First-principles data

Task: estimate the MS2 result for SnFeRuZr (space group F-43m) (same cell size and shape as ZrRuFeGe).
Answer: magnetic moment 0.00 μB per atom

Task: estimate the r2SCAN meta-GGA result for TcSc3C4 (space group Immm).
Answer: density 5.01 g/cm^3, energy above the convex hull of competing phases 28 meV atom⁻¹, E_coh 6.67 eV per atom and N(E_F) 0.24 per eV per atom

Task: estimate the r2SCAN meta-GGA result for Nb5Mo4Al (space group P4/mmm).
Answer: density of states at the Fermi level 0.48 per eV per atom

Q: What does r2SCAN meta-GGA give for GaPd6Zr (space group Amm2) (+1.5% equibiaxial strain in (001))?
A: The D(E) averaged from about 0.4 eV below to about 0.4 eV above E_F is 0.408 states/eV per atom, the strain-induced change in total energy is 5.955 meV atom⁻¹ and the mean biaxial stress (tension positive) is 4.093 GPa.